r2SCAN gives Ti3Rh2IrGa3 (space group P-62m) an electrons per atom (filled shells, Ti 3d) of 2.8, a band centre from the Fermi level (filled shells, Ti 3d) of -2.38 eV, an electrons per atom (filled shells, Rh 4d) of 8.3, a band centre from the Fermi level (filled shells, Rh 4d) of -3.13 eV, an electrons per atom (filled shells, Ir 5d) of 7.9 and a band centre from the Fermi level (filled shells, Ir 5d) of -3.73 eV.